Computed values

According to r2SCAN+rVV10 with HSE06 band edges, Al on Si's site in Li2In2SiSe6 (space group Cc) has an acceptor level (0/1-) above Ev of 0.65 eV and an acceptor level (0/1-) below Ec of 1.81 eV.

At the r²SCAN level, SrPdIn3 (space group I4mm) shows a CIELAB lightness L* of 82, an a* value of 8, a CIELAB b* (+ yellow, − blue) of 11 and a CIELAB chroma of 13.

At the r2SCAN+U level, CaMnO2 (space group Pmmn, #59) (for T = 300 K) shows a cubic-to-harmonic force ratio in percent at classical thermal displacements of 16, a Γ_4ph as a percentage of Γ_total for heat-carrying phonons of 18 and a Wigner coherence term as a percentage of total κL of 10.

According to r²SCAN, Ca2Rh3Ga (space group R-3m, #166) has a Ca 3d partial density of states at the Fermi level per eV per Ca atom of 0.12, a Rh 4d partial density of states at the Fermi level per eV per Rh atom of 0.54, a Ga 4s partial density of states at the Fermi level per eV per Ga atom of 0.042 and a Ga 4p partial density of states at the Fermi level per eV per Ga atom of 0.28.

According to r2SCAN-L, Nb2MoZn (space group P4/mmm) has a mean atomic volume of 16.5 Å³ per atom.

At the r²SCAN level, Ra2ZnPuO6 (space group Fm-3m, #225) shows a ΔEf of -2.68 eV atom⁻¹.

According to r2SCAN+U, Ca2Cu(PO4)2 (space group P-1, #2) has an average spin moment ms per Cu site including the moments it induces of 1 Bohr magnetons.

At the r2SCAN and r2SCAN+rVV10 level, ZnInAlTe4 (space group I-4, #82) shows an ordinary refractive index of 2.833 and a refractive index for light polarized along the c axis of 2.834.

According to LDA, Ca2Zn5Al2 (space group P4/mmm, #123) (using the Ca2Ag5Al2 cell parameters) (remark: doubtful) has a near-Fermi-level density of states (DOS, window half-width ≈ 0.2 eV) of 0.391 states/eV per atom.

At the r2SCAN+rVV10 with HSE06 band edges level, a sulfur atom occupying a phosphorus lattice site in Sr3P4 (space group Fdd2, #43) (16b position, fractional coordinates 0.09, 0.17, 0.99, optimal growth conditions for forming the defect) shows a formation energy in the +1 charge state with the Fermi level at the valence band maximum of 0.65 eV, a formation energy in the 0 charge state with the Fermi level at the valence band maximum of 1.19 eV and a formation energy in the -1 charge state with the Fermi level at the valence band maximum of 2.13 eV.

At the optB88-vdW level, a neutral Zn vacancy in wurtzite ZnS (space group P63mc) (36-atom cell, S-rich) (remark: doubtful: it includes the strain energy of another functional's geometry) shows a formation energy of 2.01 eV.

According to r2SCAN+rVV10, BaTeSe3 (space group Pnma, #62) has an average Bader charge of Ba of 1.51 e, an average Bader charge of Te of 0.80 e and an average Bader charge of Se of -0.77 e.

At the r2SCAN+rVV10 level, the P213 RhSi(100)/I41/a HfGeO4(001) interface shows a shortest interfacial contact distance of 1.80 Å and a potential step due to the interface dipole of 0.704 eV.

At the r²SCAN level, SrAu4Sn (space group C2/m, #12) shows a R at λ = 450 nm of 53 %, a R at λ = 550 nm of 66 %, a R at λ = 633 nm of 67 % and a R at λ = 650 nm of 67 %.

According to r2SCAN + SOC, negative charge carriers (e⁻) in Ca2WO5 (space group P21/c, #14) has an absolute Seebeck coefficient S(T = 300 K) at doping level N = 1e+18 cm⁻³ of -684 μV/K, an absolute Seebeck coefficient S(T = 300 K) at doping level N = 1e+19 cm⁻³ of -487 μV/K, an absolute Seebeck coefficient S(T = 300 K) at doping level N = 1e+20 cm⁻³ of -298 μV/K and an absolute Seebeck coefficient S(T = 300 K) at doping level N = 1e+21 cm⁻³ of -136 μV/K.

According to MS-PBEl, CoPd7Pt (space group Imm2, #44) (↑↓↑↓ spin stacking of (110) planes) has a computed band gap of 0.00 eV.